DFT results

Task: estimate the PBEsol result for TiNbSe4 (Cmmm).
Answer: volume of the unit cell (12 atoms) 267.7 Å³ and volume per atom 22.31 Å³

Q: What does r2SCAN give for post-spinel Mn₃O₄?
A: The volume of the unit cell is 280.8 Å³, the number of atoms in the cell is 28 and the volume per atom is 10.03 Å³.

Task: estimate the LDA result for CaAuH3 (R3m).
Answer: volume of the unit cell (hexagonal axes, 15 atoms) 171.8 Å³

Q: What does r2SCAN give for Mg4Pt2Au (R-3m)?
A: The volume of the unit cell (hexagonal axes, 21 atoms) is 375.5 Å³ and the volume per atom is 17.88 Å³.

Task: estimate the MACE-MPA-0 (machine-learned potential) result for MgGa₂Se₂Te₂ (P1, #1).
Answer: volume of the unit cell 208.6 Å³ and number of formula units Z 1

Q: What does PBEsol give for Y2ZnCo3 (R-3m)?
A: The volume of the unit cell (hexagonal axes, 18 atoms) is 273.4 Å³ and the volume per atom is 15.19 Å³.

Task: estimate the PET-OMAD-S (machine-learned potential) result for Mg2Zn2SeTe3 (R3m).
Answer: volume of the unit cell (hexagonal axes) 691.1 Å³, number of atoms in the cell 24 and volume per atom 28.80 Å³

Q: What does revTPSS give for ordered Al₀.₅In₀.₅P₀.₇₅As₀.₂₅ (Amm2, #38)?
A: The volume of the unit cell is 378.2 Å³ and the number of atoms in the cell is 16.

Q: What does r2SCAN give for KScBr₄ (P2/c, #13)?
A: The volume of the unit cell (12 atoms) is 418.9 Å³.

Q: What does r2SCAN give for Y₈Co (P6̄2m, #189)?
A: The volume of the unit cell (9 atoms) is 271.3 Å³ and the volume per atom is 30.15 Å³.

Q: What does PBEsol give for Sr2LaTaO6 (Pmm2)?
A: The volume of the unit cell is 170.7 Å³, the number of atoms in the cell is 10 and the volume per atom is 17.07 Å³.

Q: What does PBE+D3(BJ) give for Ti₃ReS₈ (Pmm2, #25)?
A: The volume of the unit cell is 214.4 Å³ and the number of atoms in the cell is 12.

Task: estimate the r2SCAN result for Ga2AlP3 (I-4m2).
Answer: volume of the unit cell 246.8 Å³ and number of atoms in the cell 12

Task: estimate the PBEsol result for PdPtPb8 (C222).
Answer: volume of the unit cell (20 atoms) 538.7 Å³

Q: What does PBEsol give for Ca6PAs3 (R-3m)?
A: The volume of the unit cell (hexagonal axes) is 928.4 Å³, the number of formula units Z is 3 and the volume per atom is 30.95 Å³.

Task: estimate the PBEsol result for Ba₃FeRuZnO₉ (P3m1, #156) (remark: not the ground state).
Answer: volume of the unit cell 189.3 Å³ and number of formula units Z 1

Q: What does PET-OMat-S (machine-learned potential) give for Hf₃MoN₄ (C2/m, #12)?
A: The volume of the unit cell (Z = 2) is 180.3 Å³.

Q: What does r2SCAN give for RhZn₂ (Fddd, #70)?
A: The volume of the unit cell (Z = 8) is 325.4 Å³ and the volume per atom is 13.56 Å³.

Task: estimate the r2SCAN result for V₂O₂F (C2/c, #15).
Answer: volume of the unit cell (Z = 4) 212.4 Å³ and volume per atom 10.62 Å³

Q: What does LDA give for MnRhCoGa (F-43m)?
A: The volume of the unit cell (Z = 4) is 191.3 Å³.

Q: What does r²SCAN+rVV10 give for Li3InSb2 (I-42d)?
A: The volume of the unit cell (24 atoms) is 576.7 Å³.

Task: estimate the r2SCAN result for ScGeNbO₆ (Pna2₁, #33).
Answer: volume of the unit cell 452.9 Å³ and number of formula units Z 4

Q: What does PBEsol give for CSi₅ (P3m1, #156)?
A: The volume of the unit cell is 99.35 Å³, the number of atoms in the cell is 6 and the volume per atom is 16.56 Å³.

Q: What does PBEsol give for Sr2Pt2InSn3 (Cm)?
A: The volume of the unit cell is 386.0 Å³ and the number of atoms in the cell is 16.